Calculated properties

Within r2SCAN, WPt5Zn4 (space group P4/mmm) is found to have a real part ε1 of the complex permittivity for 633 nm light of -7.9 and an imaginary part of the relative permittivity at 633 nm of 21. Within r2SCAN+rVV10, HTeSe2 (space group C2/m) is found to have a real part ε1 of the complex permittivity for 633 nm light of -5.6 and an imaginary part of the relative permittivity at 633 nm of 6.1.